Simulation summary

Crystal & Space group & Functional & Result \\
\hline
KAlSe2 & I-42d & rev-vdW-DF2 & unit cell volume 456.7 Å³; number of formula units Z 4; volume per atom 28.54 Å³ \\
Sr8Al11NbO24Se2 & P-4, No. 81 & DFT-r2SCAN & unit-cell volume 809.6 Å³; number of formula units Z 1 \\
KTl3Cr2V2F12 & P-4m2 & DFT-r2SCAN & conventional cell volume 296.2 Å³; number of formula units Z 1 \\
MoTa2W3 & Cmm2, No. 35 & EAM (force field) & volume of the unit cell 197.5 Å³; number of atoms in the cell 12; volume per atom 16.45 Å³ \\